## Hg4BeSTe4 [Imm2]
SOGGA results
volume: 29.4 Å³/atom

## SnBa3O [Imma]
r2SCAN+rVV10 results
field gradient Vzz (Sn): 0.13 ×10²¹ V/m²
field gradient's asymmetry (Sn): 0.93
field gradient Vzz (O): -0.03 ×10²¹ V/m²

## Cr3MoV4 [Pmmm]
DFT-r2SCAN results
electrons per atom (filled shells, V 3d): 3.9
band centre from the Fermi level (filled shells, V 3d): -1.61 eV
electrons per atom (filled shells, Mo 4d): 5.5
band centre from the Fermi level (filled shells, Mo 4d): -2.24 eV
electrons per atom (filled shells, Cr 3d): 5.2
band centre from the Fermi level (filled shells, Cr 3d): -1.63 eV

## strontium monouranate [R-3m], at T = 300 K
DFT-r2SCAN results
lattice thermal conductivity within one 100 nm grain (a): 6.1 W/(m K)
lattice thermal conductivity within one 100 nm grain (b): 6.1 W/(m K)
lattice thermal conductivity within one 100 nm grain (c): 5.2 W/(m K)